Simulation summary

Within SevenNet-l3i5 (machine-learned potential), BaAl2Hf2O8 [P-3] is found to have a unit-cell volume of 235.8 Å³ and a number of atoms in the cell of 13.

Within PBE, Zr8Co3Cu [C222] is found to have a unit cell volume of 444.5 Å³, a number of formula units Z of 2 and a volume per atom of 18.52 Å³.

Within LDA, La3NiAl5 [P-62m, #189] is found to have a conventional cell volume of 193.6 Å³ and a number of formula units Z of 1.

Ta2MoCu6Al3 [Cmmm] was studied in vdW-DF3-opt1, where its unit cell volume equals 321.5 Å³, its number of atoms in the cell equals 24 and its volume per atom equals 13.39 Å³.

Within r2SCAN+U+rVV10, Cu2AlBr6 [C2/m] is found to have a volume of the unit cell of 1018 Å³, a number of formula units Z of 4 and a volume per atom of 28.27 Å³.

Within r2SCAN, Pt2InGa3 [Pn-3m, #224] is found to have a cell volume V of 223.8 Å³ and a number of formula units Z of 2.

Within SevenNet-l3i5 (machine-learned potential), In2PN [R3m, #160] is found to have a volume of the conventional unit cell (hexagonal axes, Z = 3) of 246.6 Å³.

Within PBE+U, MgV2O4 [P21/c, #14] is found to have a unit cell volume of 149.5 Å³, a number of atoms in the cell of 14 and a volume per atom of 10.68 Å³.

Mn5FeGe2 [Amm2, #38] was studied in LDA, where its volume of the unit cell equals 177.7 Å³, its number of atoms in the cell equals 16 and its volume per atom equals 11.11 Å³.

Within PBEsol, Ti4MoCN4 [I4/mmm] is found to have a cell volume (20 atoms) of 189.6 Å³.

YbY2O4Cl [P4/mmm, #123] was studied in r2SCAN, where its unit cell volume equals 131.9 Å³, its number of formula units Z equals 1 and its volume per atom equals 16.49 Å³.

B11 TiAu [P4/nmm, #129] was studied in HSE06, where its cell volume V (4 atoms) equals 66.72 Å³.

Fe3CoNi6 [P21/m, #11] was studied in r2SCAN, where its conventional cell volume equals 218.6 Å³ and its number of formula units Z equals 2.

Within PBEsol, NbRuCoGa [F-43m, #216] is found to have a conventional cell volume of 218.5 Å³ and a number of formula units Z of 4.

Gd2Ni12As7 [P-6, #174] was studied in PBE+U, where its cell volume (Z = 1) equals 292.7 Å³.

Within HSE12s+SOC, CaLaZr2O6 [R32, #155] is found to have a unit cell volume (hexagonal axes) of 401.9 Å³ and a number of atoms in the cell of 30.